According to r²SCAN+U and HSE06, La2TiVO6 (P21/c, #14) has an ε(0) of 29.

At the r²SCAN level, Nb4Mo2C3As3 (C2/c, #15) shows a zz component of the Mo electric-field-gradient tensor in its principal axis system of -0.81 ×10²¹ V/m², an EFG asymmetry (Mo) of 0.27, a magnitude of CQ(Mo) of 0.431 MHz and a highest nuclear quadrupole resonance frequency of molybdenum of 0.128 MHz.

At the r²SCAN level, Na11Ca2Sc2As3 (P-3m1, #164) shows a volume per atom of 35 Å3/atom.

According to r²SCAN+rVV10, Ta2C(0001)/CaGa4O7(100) has a shortest nearest-neighbor distance across the interface of 2.02 angstrom and an interface dipole (ID) of 0.670 eV.

At the r²SCAN+U level, LiFeP2O7 (P21, #4) shows a bulk/shear modulus ratio of 1.43, a longitudinal sound velocity of 6.54 km/s, a shear wave velocity of 3.93 km/s, a mean sound velocity vm of 4.35 km/s, a Debye temperature of 570 K and a lower limit of lattice thermal conductivity of 1.6 W m⁻¹ K⁻¹.

According to r²SCAN+SOC, p-type carriers in C16H12Ag2N8 (P-1, #2) has a Seebeck coefficient at 300 K and a carrier concentration of 1e+18 cm⁻³ of 606 μV/K, a Seebeck coefficient at 300 K and a carrier concentration of 1e+19 cm⁻³ of 409 μV/K, a Seebeck coefficient at 300 K and a carrier concentration of 1e+20 cm⁻³ of 220 μV/K and a Seebeck coefficient at 300 K and a carrier concentration of 1e+21 cm⁻³ of 71 μV/K.

At the vdW-DF-cx level, TaRuW2Mo2 (I4/mmm, #139) shows a calculated bandgap energy of 0.0 eV.

At the r²SCAN level, YSc2Zn9 (R-3m, #166) shows an ε″ (interband, 0.5 eV) of 74, an ε″ (interband, 0.75 eV) of 44, an ε″ (interband, 1 eV) of 27, an ε″ (interband, 1.25 eV) of 22, an ε″ (interband, 1.5 eV) of 17 and an ε″ (interband, 2 eV) of 13.

At the r²SCAN+rVV10 level, Rb2(N3)I (P4/mbm, #127) shows an average atomic basin volume of rubidium from Bader analysis of 27.4 Å³, an average atomic basin volume of nitrogen from Bader analysis of 15.1 Å³ and an average atomic basin volume of iodine from Bader analysis of 53.1 Å³.

At the GGA-PBEsol level, Na4ZnBi2 (R-3m, #166) shows a volume per atom of 33 Å3/atom.

At the r²SCAN level, BaCa2LaIn4 (R-3m, #166) shows an elastic shear modulus of 18.9 GPa, an E of 48.4 GPa, a Poisson ratio of 0.28, a mass density of 5.35 g/cm³, a K of 36.1 GPa and a universal anisotropic index of 2.0.

At the r²SCAN level, Co3Ge4 (Pnma, #62) shows an occupation n_3d per Co atom of 8.0, a centroid of the occupied Co 3d PDOS (EF = 0) of -1.88 eV, an occupation n_4s per Ge atom of 1.4, a centroid of the occupied Ge 4s PDOS (EF = 0) of -9.22 eV, an occupation n_4p per Ge atom of 2.8 and a centroid of the occupied Ge 4p PDOS (EF = 0) of -4.41 eV.